DFT results

Cd1 Rh1 in P2_13; HSE06; unit cell volume 134.8 Å³; number of formula units Z 4; volume per atom 16.85 Å³
dipotassium disulfide (KS) in Immm; TM; cell volume (8 atoms) 254.4 Å³; volume per atom 31.80 Å³